GeSi7 in #12 / GFN1-xTB (tight binding) / volume of the unit cell 712.5 Å³ / number of formula units Z 4 / volume per atom 22.27 Å³
Cd4GeSiO8 in P2/m / DFT-r2SCAN / volume of the unit cell (14 atoms) 157.4 Å³
Ga2NP in #156 / r2SCAN+D4 / volume of the unit cell 61.68 Å³ / number of atoms in the cell 4
2H-InAs / revTPSS / volume of the unit cell 114.4 Å³ / number of formula units Z 2
InAlP2 in Pmn21 / DFT-PBE / volume of the unit cell (8 atoms) 188.3 Å³
Au2RbKCs2P2 in #6 / DFT-PBEsol / volume of the unit cell 249.3 Å³ / number of formula units Z 1
Al2Ga2PSb3 in #156 / PET-MAD-S 1.6 (machine-learned potential) / volume of the unit cell 214.4 Å³ / number of formula units Z 1
AgIr3Sr2 in #166 / PET-OMat-S (machine-learned potential) / volume of the unit cell (hexagonal axes, Z = 3) 361.6 Å³
Cd5ZnSe3Te3 in P3m1 / r2SCAN+D4 / volume of the unit cell (Z = 1) 366.1 Å³
Ga3InZn2Mg12 in #174 / DFT (LDA) / volume of the unit cell 343.1 Å³ / number of formula units Z 1
PtScP in #186 / DFT-r2SCAN / volume of the unit cell 101.7 Å³ / number of atoms in the cell 6
Pb4SnSTe4 in I4mm / DFT-PBEsol / volume of the unit cell 629.9 Å³ / number of atoms in the cell 20
Nb7MoN8 in Pmm2 / DFT-r2SCAN / volume of the unit cell 169.2 Å³ / number of formula units Z 1
CuAsTe in #164 / DFT (LDA) / volume of the unit cell (6 atoms) 146.0 Å³
AlB2-type Ni2Th / DFT-r2SCAN / volume of the unit cell (3 atoms) 54.36 Å³
InAgCs2Cl6 double perovskite in #225 / MACE-MPA-0 (machine-learned potential) / volume of the unit cell (40 atoms) 1224 Å³ / volume per atom 30.60 Å³
InAlAg4Sc6 in #139 / DFT-PBEsol / volume of the unit cell 473.0 Å³ / number of formula units Z 2
GaScLa2O6 in #225 / DFT-PBEsol / volume of the unit cell 489.8 Å³ / number of atoms in the cell 40
VBO4 in #82 / r2SCAN+U / volume of the unit cell 166.9 Å³ / number of formula units Z 2 / volume per atom 13.91 Å³
NiCoZrSi2 in #119 / HISS / volume of the unit cell (10 atoms) 135.9 Å³
Zn4Cd2Se3Te3 in #156 / PET-OMat-S (machine-learned potential) / volume of the unit cell (12 atoms) 343.8 Å³
Zr2Cu4Te5S in #8 / DFT-PBEsol / volume of the unit cell 557.2 Å³ / number of formula units Z 2 / volume per atom 23.21 Å³
WTaGeSi3 in #38 / PW91 / volume of the unit cell 176.7 Å³ / number of atoms in the cell 12 / volume per atom 14.73 Å³
SnAuSr in #187 / DFT-PBEsol / volume of the unit cell 78.12 Å³ / number of atoms in the cell 3 / volume per atom 26.04 Å³